wurtzite aluminium nitride (#186), diffusion of Al-site Mg via Al vacancies, charge state -4 | HSE06 hybrid DFT (remark: The guest and the vacancy have formal charges of one sign, so they may repel, and be kept together only by the definition) | migration barrier (within the (0 0 1) plane) 2.39 eV | top of the highest hop in which the guest moves 1.50 eV